hybrid DFT (HSE06) gives zinc blende ZnPo(110) (15.5 Å film) a conduction band minimum below the vacuum level of 4.00 eV.
r2SCAN+rVV10 gives the lithium silver yttrium bromide LiAg2YBr6 [#148] an average partial charge on lithium by Bader partitioning of 0.91 e, an average partial charge on silver by Bader partitioning of 0.52 e, an average partial charge on yttrium by Bader partitioning of 2.11 e and an average partial charge on bromine by Bader partitioning of -0.68 e.
r2SCAN+rVV10 predicts that LaPd3 (100) on a CaSe (100) substrate has a shortest interfacial contact distance of 2.97 Å and a potential step due to the interface dipole of 1.22 eV.
r2SCAN+rVV10 gives MgIn2S4 (100) on a hexagonal GaN (11-20) substrate an ideal work of separation of 0.90 J/m2, a shortest interfacial contact distance of 2.15 Å and a potential step due to the interface dipole of -0.18 eV.